Calculated properties

At the r2SCAN+U level, Fr2Li2CoO4 [#2] shows a conduction-band effective mass of 37.00 m_e.
At the PET-OMat-S (machine-learned potential) level, YFe2C2 [#139] (remark: without LO-TO splitting) shows an ω_max(Γ) of 573 cm^-1.